Ba₂Pd₃In₅ (space group Ibam); DFT-r2SCAN; dNN(Pd–In): 2.71 Å; dNN(Ba–Pd): 3.55 Å
BiCrSe₂ (space group R3̄m); r2SCAN+rVV10; dNN(Cr–Se): 2.51 Å; dNN(Bi–Se): 2.90 Å
V₃AlC (space group Cmcm); DFT-r2SCAN; dNN(V–C): 1.99 Å; dNN(V–Al): 2.59 Å
MnCo₂Ga₈ (space group Cmmm); DFT-r2SCAN; dNN(Co–Ga): 2.37 Å; nearest-neighbour Ga–Ga distance: 2.49 Å; dNN(Mn–Ga): 2.50 Å